Calculated properties

Formula & Symmetry & Case & Method & Remark & Formation energy with the Fermi level at midgap [eV] \\
\hline
double perovskite Ba$_{2}$TmNbO$_{6}$ & - & O vacancy (V$_\text{O}$), growth conditions giving the lowest defect formation energy & r2SCAN with HSE06 band edges & further charges may be stable & -1.49 \\
tritin tetroxide & P4$_{2}$/mbc & substitutional Cl impurity at the O site (Cl$_\text{O}$), 8g (0.33, 0.83, 0.25), in the defect's most favourable growth limit & r2SCAN with HSE06 band edges & - & 1.40 \\
C$_{6}$H$_{6}$AgNO$_{3}$S & P2$_{1}$/c & H vacancy (V$_\text{H}$), Wyckoff position 4e at (0.13, -0.01, 0.61), chemical potentials fixed by the host's decomposition products & r2SCAN+rVV10 with HSE06 band edges & further charges may be stable & 1.07 \\
NaSi & C2/c & P on Si's site, site 8f at 0.06 0.2 0.69, in the growth that favours it most & r2SCAN with HSE06 band edges & - & 0.81 \\
Cu$_{2}$In$_{2}$Te$_{3}$S & C2 & H in an interstitial position (H$_\text{i}$), growth conditions giving the lowest defect formation energy & r2SCAN+rVV10 with HSE06 band edges & - & 1.72 \\
eulytine-type bismuth germanate & - & Bi self-interstitial (Bi$_\text{i}$), growth conditions giving the lowest defect formation energy & r2SCAN with HSE06 band edges & - & 3.02 \\
C40 chromium disilicide & - & H in an interstitial position (H$_\text{i}$), growth conditions giving the lowest defect formation energy & r2SCAN with HSE06 band edges & - & 2.46 \\
Y2ScInS6 & R3 & In on Sc's site, in the growth that favours it most & r2SCAN with HSE06 band edges & further charges may be stable & 0.04 \\
AgZn$_{2}$InTe$_{4}$ & I$\bar{4}$2m & Zn antisite on the In site (Zn$_\text{In}$), growth conditions giving the lowest defect formation energy & r2SCAN+rVV10 with HSE06 band edges & - & -0.01 \\
Bi$_{6}$O$_{8}$S & R$\bar{3}$ & O vacancy (V$_\text{O}$), growth environment most conducive to this defect, lattice site 6c (0, 0, 0.4) & r2SCAN with HSE06 band edges & further charges may be stable; The perfect crystal gains by a distortion that a defect or a carrier set off in another calculation, so it is probably unstable at 0 K, and these numbers are for the undistorted form & -0.54 \\
alpha-lithium orthoborate & - & substitutional F impurity at the O site (F$_\text{O}$), 4e site at (0.47, 0.14, 0.4), most favorable growth conditions for the defect & r2SCAN with HSE06 band edges & - & 1.35 \\
Cu$_{2}$CdSiSe$_{3}$S & Cm & substitutional F impurity at the S site (F$_\text{S}$), growth conditions giving the lowest defect formation energy & r2SCAN with HSE06 band edges & - & 1.52 \\
grossular (Ca$_{3}$Al$_{2}$Si$_{3}$O$_{12}$) & - & substitutional F impurity at the O site (F$_\text{O}$), growth conditions giving the lowest defect formation energy & r2SCAN with HSE06 band edges & - & 0.53 \\
K3Au3Sb2 & R-3m & Tb atom occupying an Au lattice site, optimal growth conditions for forming the defect & r2SCAN+rVV10 with HSE06 band edges & - & 2.41 \\
aluminum tantalate & C2/m & substitutional Si impurity at the Al site (Si$_\text{Al}$), growth conditions giving the lowest defect formation energy & r2SCAN with HSE06 band edges & further charges may be stable & -0.27 \\
LaV3O9 & P21/m & F on O's site, site 4f at 0.28 0.11 0.78, in the growth that favours it most & r2SCAN with HSE06 band edges & - & 0.00 \\
A-type yttrium oxide & - & substitutional Mg impurity at the Y site (Mg$_\text{Y}$), growth conditions giving the lowest defect formation energy & r2SCAN with HSE06 band edges & further charges may be stable & -0.01 \\
orthorhombic MgSiN2 & Pna21 & N vacancy, site 4a at 0.11 0.16 0.42, in the growth that favours it most & r2SCAN with HSE06 band edges & - & 2.34 \\
tantalum(V) nitride & Cmcm & N vacancy (V$_\text{N}$), Wyckoff site 8f, x = 0, y = 0.05, z = 0.12, chemical potentials fixed by the decomposition phases & r2SCAN with HSE06 band edges & further charges may be stable & 0.00 \\
Mg$_{2}$CdTe$_{3}$ & Cc & Te antisite on the Cd site (Te$_\text{Cd}$), growth conditions giving the lowest defect formation energy & r2SCAN+rVV10 with HSE06 band edges & - & 1.73 \\
RuGa$_{3}$ & P4$_{2}$/mnm & substitutional B impurity at the Ga site (B$_\text{Ga}$), growth environment most conducive to this defect, lattice site 4c (0, 0.5, 0) & r2SCAN with HSE06 band edges & - & 1.49 \\
PKU-5 (Al4B6O15) & - & interstitial H, in the growth that favours it most & r2SCAN with HSE06 band edges & - & 1.86 \\
Sr2GaAlSe5 & Cmc21 & Al on Ga's site, in the growth that favours it most & r2SCAN+rVV10 with HSE06 band edges & - & 0.02 \\
titanite (calcium titanium silicate) & C2/c & substitutional P impurity at the Si site (P$_\text{Si}$), growth conditions giving the lowest defect formation energy & r2SCAN with HSE06 band edges & further charges may be stable & -1.49 \\
DyNiBi & F-43m & N on Bi's site, in the growth that favours it most & r2SCAN with HSE06 band edges & - & 4.85 \\
V$_{2}$O$_{3}$(SeO$_{4}$)$_{2}$ & C2/c & substitutional S impurity at the O site (S$_\text{O}$), Wyckoff site 8f, x = 0.1, y = 0.11, z = 0.62, chemical potentials fixed by the decomposition phases & r2SCAN with HSE06 band edges & further charges may be stable & 5.08 \\
Y$_{3}$Cu$_{3}$Sb$_{4}$ & I$\bar{4}$3d & substitutional Pr impurity at the Y site (Pr$_\text{Y}$), growth conditions giving the lowest defect formation energy & r2SCAN with HSE06 band edges & - & 0.22 \\
SrGa2Si2O8 & C2/c & Al on Si's site, site 8f at 0.14 0.42 0.9, in the growth that favours it most & r2SCAN with HSE06 band edges & - & 1.09 \\
Pb5O4(SO4) & P21/c & interstitial Pb, in the growth that favours it most & r2SCAN with HSE06 band edges & further charges may be stable & 1.72 \\
As2Se3 & P-1 & Mg on As's site, site 2i at 0.06 0.13 0.16, in the growth that favours it most & r2SCAN+rVV10 with HSE06 band edges & further charges may be stable & 1.28 \\
Mg2GeSe4 & Pnma & Ge on Se's site, site 8d at 0.17 0.52 0.25, in the growth that favours it most & r2SCAN with HSE06 band edges & - & 2.74 \\
silicon pyrophosphate & P6$_{3}$/m & substitutional F impurity at the O site (F$_\text{O}$), Wyckoff position 12i (0.06, 0.33, 0.09), at the chemical potential limit that most favours the defect & r2SCAN with HSE06 band edges & - & 1.50 \\